1. Sr2NiRh (R3m): r2SCAN energy given off on taking up N2 3.37 eV per molecule, mass that the first step takes up as N2 5.2 %